DFT results

At the r2SCAN linear response, Monte Carlo level, IrMnNa₂O₆ [R3] (transition: Néel) shows a Néel temperature from linear-response theory of 214 K.
At the r2SCAN linear response, Monte Carlo level, Ac2NiO4 [I4/mmm] shows a Néel temperature from linear-response theory of 234 K.
In the lab, Mn3N2 (I4/mmm) shows a Néel temperature of 925 K (η, approximate). At the r2SCAN linear response, Monte Carlo level, eta-Mn₃N₂ (transition: Néel) shows a Néel temperature from linear-response theory of 1201 K.
At the r2SCAN linear response, Monte Carlo level, cubic FeCsO₂ shows a Néel temperature from linear-response theory of 1153 K.
At the r2SCAN linear response, Monte Carlo level, Ti₂OI₂ [I4/mmm] shows a Néel temperature from linear-response theory of 421 K.
According to r2SCAN linear response, Monte Carlo, OsCrPb₂O₆ [P4/mmm] has a Néel temperature from linear-response theory of 570 K.